DFT results

## orthorhombic Mn-Fe-Sn compound Mn₂FeSn₃ in Cmmm, No. 65
DFT (r2SCAN) results
remark: metallic, and in good metals electrons carry most of the heat
θD: 312 K
minimum lattice thermal conductivity κ_min: 0.70 W/(m K)

## rhombohedral rubidium plutonium titanium oxide Rb₂Pu₃TiO₁₂ in R3̄m, No. 166
DFT (r2SCAN) results
ab-plane hole mass: 2.5 mₑ

## orthorhombic Cr-Mn-Ru compound CrMnRu in Imma, No. 74
DFT (r2SCAN) results
size of the Mn NMR quadrupolar coupling CQ: 29.3 MHz
position of the highest-frequency peak in the manganese NQR spectrum: 8.76 MHz
Ru-site Vzz: -1.43 ×10²¹ V/m²
electric field gradient asymmetry η at the ruthenium nucleus: 0.89
size of the Ru NMR quadrupolar coupling CQ: 16.0 MHz
position of the highest-frequency peak in the ruthenium NQR spectrum: 4.30 MHz

## triclinic AgH₃C₅O₃S in P1̄, No. 2
DFT (r2SCAN) results
O 2p PDOS per atom integrated over occupied states: 4.9
VBM-referenced center of mass of the occupied O 2p partial DOS: -3.60 eV
S 3p PDOS per atom integrated over occupied states: 1.5
VBM-referenced center of mass of the occupied S 3p partial DOS: -7.16 eV

## orthorhombic CH₃N₂ORb in Pbca, No. 61
r2SCAN+rVV10 results
effective mass of electrons: 0.67 mₑ

## monoclinic Y₆PtTe₃Se₂ in C2/m, No. 12
r2SCAN+rVV10 results
distance between the nearest yttrium and platinum atoms: 2.78 Å
distance between the nearest yttrium and selenium atoms: 2.87 Å
distance between the nearest yttrium and tellurium atoms: 3.07 Å

## triclinic Li₄Cr₂Sn₃V₃O₁₆ in P1, No. 1
r2SCAN+U results
average Bader volume of Li: 3.0 Å3
average Bader volume of Cr: 8.4 Å3
average Bader volume of Sn: 9.8 Å3
average Bader volume of V: 7.7 Å3
average Bader volume of O: 13.6 Å3

## orthorhombic Sc-Ga-Al compound ScGaAl in Immm, No. 71
DFT (r2SCAN) results
mean atomic volume: 17.8 Å^3/atom

## orthorhombic cesium lithium vanadium oxide Cs₂LiVO₄ in Cmc2₁, No. 36
DFT (r2SCAN) results
average Bader volume of Cs: 34.3 Å3
average Bader volume of Li: 3.1 Å3
average Bader volume of V: 7.5 Å3
average Bader volume of O: 18.1 Å3

## monoclinic barium iridium oxide Ba₂IrO₄ in P2₁/c, No. 14
r2SCAN shifted to the HSE06 gap results
calculated energy difference ΔE (absorption onset minus band gap): 0.02 eV
direct absorption edge (α = 10 μm⁻¹): 2.89 eV
direct-transition absorption coefficient α(589 nm): 0.00 per μm
η_max of an ideal 0.5 μm thick solar cell (direct transitions only): 14.7 %

## hexagonal Ga₂P₃O₉F₃ in P6₃/m, No. 176
DFT (r2SCAN) results
highest polar LO phonon frequency: 1322 cm-1

## tetragonal bismuth indium telluride BiIn₂Te₄ in P4/nnc, No. 126, (101) surface plane, outermost layer a half layer of Te, subsurface a half layer of In, a half layer of Te and Te, from the bulk band edges
r2SCAN+rVV10 results
E_vac − E_VBM: 5.49 eV

## tetragonal CdInGaSnAs₄ in I4̄, No. 82
DFT-PBEsol results
arithmetic mean of the Voigt and Reuss shear moduli: 28.13 GPa
Young's modulus E in the Hill approximation: 72.68 GPa
maximum zone-centre phonon frequency ω_max of the modelled cell: 241.7 cm-1
ΔE_mix vs. I4̄2m CdIn₂SnAs₄ and I4̄2m CdGa₂SnAs₄: -2.616 meV/atom
Hill-averaged Poisson ratio: 0.292
longitudinal sound velocity vl (polycrystalline): 4.138 km s⁻¹

## orthorhombic strontium calcium magnesium arsenide SrCaMgAs₂ in Cmc2₁, No. 36
r2SCAN+SOC results
VB spin splitting: 21 meV
linear-in-k valence-band spin-splitting parameter: 0.29 eV Å
SOC-induced conduction-band spin splitting: 0.00 meV

## Mn2GaGe in I4/mmm
DFT (r2SCAN) results
maximum local magnetic moment: 3.39 Bohr magnetons
magnetization: 0.00 T
absolute spin polarisation at the Fermi level: 0.00 %
energy change from FM to the most stable non-FM ordering: -119 meV per magnetic atom

## monoclinic Zn₂Si₂AsP₃ in C2, No. 5, free carriers (electrons)
r2SCAN+SOC results
peak τ-scaled power factor σS²/τ at room temperature: 10 ×10¹⁰ W/(m K² s)
peak τ-scaled power factor σS²/τ at 600 K: 27 ×10¹⁰ W/(m K² s)
peak τ-scaled power factor σS²/τ at 900 K: 52 ×10¹⁰ W/(m K² s)

## LiO3 in Imm2, (130) surface
DFT (r2SCAN) results
remark: may be polar
specific surface energy: 0.42 J m⁻²

## NiIn24Si11S36 in P1
r2SCAN+rVV10 results
mass density: 3.99 g/cm^3
ΔE vs. competing phases: 117 meV/atom
atomisation energy per atom: 3.78 eV atom⁻¹

## YMnPdSi2, (100) film, about 8 Å thick, with Fe for the outermost Mn
DFT-PBEsol results
remark: doubtful
net magnetic moment μ: 0.11 Bohr magnetons per atom

## monoclinic strontium indium oxide Sr₂In₂O₅ in C2/m, No. 12, (201̄) surface plane, outermost layer a half layer of O, subsurface Sr
DFT (r2SCAN) results
specific surface energy: 0.85 J m⁻²

## cubic sodium neptunium fluoride NaNpF₆ in Fm3̄m, No. 225
DFT (r2SCAN) results
local magnetic moment on Np: 1.77 Bohr magnetons

## BaSrCaFeO6 in P42/mmc
SOGGA results
density of states within about 0.4 eV of the Fermi energy: 0.470 states/eV per atom
electron spin polarization in an energy window around EF: -49.46 %
largest local magnetic moment (spin contribution): 2.251 Bohr magnetons

## monoclinic rubidium uranium zirconium sulfide Rb₂U₂ZrS₆ in C2/m, No. 12
r2SCAN+rVV10 results
magnetization: 0.22 T
spin polarization P at the Fermi energy: 100 %

## monoclinic strontium tin fluoride SrSn₂F₆ in C2/c, No. 15
DFT (r2SCAN) results
distance between the nearest tin and fluorine atoms: 2.05 Å
distance between the nearest strontium and fluorine atoms: 2.49 Å